DFT results

AlB2-type scandium diboride (ScB2) (P6/mmm) by PBEsol => orientation-averaged linear thermal expansion coefficient αL(300 K) 5.596 ppm/°C, overall Grueneisen parameter (T = 300 K) 1.228, heat capacity Cp at 300 K 48.81 J/(mol K), standard entropy at 298.15 K 32.91 J/(mol K) [experiment: linear thermal expansion coefficient 7.1 10⁻⁶/K (293 to 873 K, average over directions)]